Task: estimate the HSE06@PBE result for ZrSSe (space group P3m1).
Answer: calculated E<sub>g</sub>^dir 2.278 eV

In the lab, ZnO (P63mc) at ambient pressure shows a thermal conductivity of 54 W/(m K) (single crystal, along c, 300 K). In the lab, ZnO (wurtzite, P63mc) at ambient pressure shows a thermal conductivity of 0.54 W/(cm K), or 54 W/(m K) (approximate value) and a thermal conductivity of 60 W/(m K) (in the basal plane).
Task: estimate the GGA-PBEsol result for zincite (zinc(II) oxide) (at 5 GPa).
Answer: lowest q = 0 optical phonon frequency ν<sub>opt</sub> (minus sign if imaginary) 87.37 cm⁻¹, directionally averaged lattice thermal conductivity κ<sub>L</sub> at 300 K 44.44 W/mK, lattice contribution to the thermal conductivity normal to the c axis at 300 K 41.06 W/mK, κ<sub>ph</sub> ∥ c at 300 K 51.18 W/mK and mean κ<sub>lat</sub> of the monoisotopic crystal at T = 300 K 50.03 W/mK